| Formula | Symmetry | Functional | Remark | Result |
|---|---|---|---|---|
| Fe2 Si3 | P-3m1, #164 | r²SCAN | - | total magnetic moment 0.00 μB per formula unit |
| sodalite-type Ca4Al6O13 | - | HSEsol | - | net moment per formula unit 0.00 μB |
| YNbPd2Se5 | P-1 | r2SCAN+rVV10 | - | total magnetic moment per formula unit 0.00 μB |
| Pt2 Tm1 | Fd-3m, #227 | AM05 | 4f moments left out | total spin moment 0.00 μB/formula unit |
| Ag1 F1 Ho1 P1 | P4/nmm, #129 | r²SCAN | 4f moments left out | magnetic moment 0.00 μB/formula unit |
| L10 NiFe | P4/mmm | r²SCAN | - | total magnetic moment 3.47 μB per formula unit |
| Na2NiO2 | R-3m | vdW-DF-cx | another spin order may be lower | magnetic moment 1.38 μB per formula unit |
| Co5 Ir1 Ti2 V4 | Imm2, #44 | GGA-PBEsol | another spin order may be lower | net moment per formula unit 9.06 μB |
| Rb2 Te6 Zr3 | C2/m, #12 | r²SCAN | - | total spin moment per formula unit 0.00 μB |
| P-phase NaNbO3 | - | r²SCAN | - | magnetic moment 0.00 μB per formula unit |
| CrB-type ZrNi | - | r²SCAN | - | magnetic moment 0.00 μB per formula unit |
| Al1 F6 Mg1 Rb1 | Imma, #74 | r²SCAN | - | magnetic moment 0.00 μB per formula unit |
| ScFe4As2 | P42/mnm | r²SCAN | - | magnetic moment per formula unit 10.34 μB |
| As1 Ba4 Br5 | Immm, #71 | r2SCAN+rVV10 | - | total magnetic moment 0.00 μB per formula unit |
| Fe6 Ge1 Zn1 | P4/mmm, #123 | HSE | doubtful: it relaxed to a cell whose proportions differ from the given one's by over 8%; another spin order may be lower | total magnetic moment 17.19 μB/formula unit |
| Co1 Pt2 | I4/mmm, #139 | r²SCAN | - | magnetic moment per formula unit 2.78 μB |